First-principles data

In the lab, LaAg (cubic, Pm-3m) shows a Debye temperature of 125 K (calorimetric). orthorhombic LaAg (space group Cmcm) was studied in r2SCAN (remark: metallic, and in good metals electrons carry most of the heat), where its PBEsol Wiedemann-Franz electronic thermal conductivity κ_el at room temperature equals 7.6 W/m·K, its ratio of bulk to shear moduli (K/G) equals 5.43, its longitudinal sound velocity equals 2.96 km s⁻¹, its transverse speed of sound equals 1.14 km s⁻¹, its mean sound speed equals 1.29 km s⁻¹, its T_D equals 125 K and its minimum lattice thermal conductivity equals 0.31 W/m·K. Within r2SCAN, tetragonal Sc2RuAg (space group P4/mmm) (remark: metallic, and in good metals electrons carry most of the heat) is found to have an electronic contribution to the thermal conductivity at room temperature (Wiedemann–Franz law) of 63 W/m·K, a ratio of bulk to shear moduli (K/G) of 2.38, a longitudinal sound velocity of 4.94 km s⁻¹, a transverse speed of sound of 2.56 km s⁻¹, a mean sound speed of 2.87 km s⁻¹, a T_D of 325 K and a minimum lattice thermal conductivity of 0.81 W/m·K. Within r2SCAN, monoclinic ZrTa5C6 (space group C2/m) (remark: metallic, and in good metals electrons carry most of the heat) is found to have an electronic contribution to the thermal conductivity at room temperature (Wiedemann–Franz law) of 33 W/m·K, a ratio of bulk to shear moduli (K/G) of 1.44, a longitudinal sound velocity of 6.89 km s⁻¹, a transverse speed of sound of 4.13 km s⁻¹, a mean sound speed of 4.57 km s⁻¹, a T_D of 605 K and a minimum lattice thermal conductivity of 1.7 W/m·K. tetragonal Ni5GaAs (space group P4/mmm) was studied in r2SCAN (remark: metallic, and in good metals electrons carry most of the heat), where its electronic contribution to the thermal conductivity at room temperature (Wiedemann–Franz law) equals 55 W/m·K, its ratio of bulk to shear moduli (K/G) equals 2.23, its longitudinal sound velocity equals 5.89 km s⁻¹, its transverse speed of sound equals 3.12 km s⁻¹, its mean sound speed equals 3.49 km s⁻¹, its T_D equals 455 K and its minimum lattice thermal conductivity equals 1.3 W/m·K.